Crystal; Symmetry; Theory; Result
Al₂CaLaPd₄; P6̄m2; DFT (r2SCAN); "unit cell volume 161.4 Å³; number of atoms in the cell 8"
copper (Cu); -; WC; volume of the unit cell (4 atoms) 44.90 Å³